r2SCAN predicts that Ra2BaPt2 (#166) has a magnetic moment per formula unit of 0.00 μB. PBEsol gives CdCoTe2 (#160) (remark: not the ground state) a magnetic moment per formula unit of 1.91 μB. PBEsol+SOC gives MnAl (Pmma) (remark: other calculations of this phase find no net moment) a magnetic moment per formula unit of 2.24 μB. r2SCAN predicts that TiPt5P (#123) (remark: the magnetic order is undecided) has a magnetic moment per formula unit of 0.00 μB. r2SCAN+U predicts that RbPuV2O8 (C2/m) has a magnetic moment per formula unit of 3.0 μB. r2SCAN+U gives spinel CdCr2O4 (#227) a magnetic moment per formula unit of 6.00 μB. r2SCAN gives HfCo3BeB (#187) (remark: the magnetic order is undecided) a magnetic moment per formula unit of 0.34 μB. PBEsol gives CaPtGe (#62) a magnetic moment per formula unit of 0.00 μB. PBE predicts that Na2LiCuS2 (#72) has a magnetic moment per formula unit of 0.00 μB. r2SCAN+U+rVV10 predicts that Cs2CaCrBr6 (#12) has a magnetic moment per formula unit of 0.00 μB. r2SCAN+rVV10 predicts that Li2NiOsO6 (R3) has a magnetic moment per formula unit of 0.00 μB. r2SCAN gives NaPH2 (#70) a magnetic moment per formula unit of 0.00 μB. r2SCAN+rVV10 gives Cs2Pt3S4 (#69) a magnetic moment per formula unit of 0.00 μB. HSE06+D3 gives PtS2 (#166) a magnetic moment per formula unit of 0.00 μB. r2SCAN predicts that Ba6NiIn2 (#14) has a magnetic moment per formula unit of 2.02 μB. r2SCAN gives GdGaAl (#187) a magnetic moment per formula unit of 0.00 μB. r2SCAN+rVV10 predicts that full-Heusler YPd2Bi has a magnetic moment per formula unit of 0.00 μB. r2SCAN+rVV10 gives RbCdInBi2 (#10) a magnetic moment per formula unit of 0.00 μB. r2SCAN+rVV10 predicts that C18H20CoN4O6 (#2) has a magnetic moment per formula unit of 3.00 μB. r2SCAN+U predicts that Fr3NiCl5 (#11) has a magnetic moment per formula unit of 0.00 μB. r2SCAN+U predicts that Cs2CrIF6 (I4/mmm) has a magnetic moment per formula unit of 3.0 μB. r2SCAN gives inverse spinel Zn2SnO4 (#91) a magnetic moment per formula unit of 0.00 μB. r2SCAN gives NaIrAl2 (#225) a magnetic moment per formula unit of 0.00 μB. HSE06 gives M'-type GdTaO4 (remark: other calculations of this phase find no net moment) a magnetic moment per formula unit of 7.00 μB.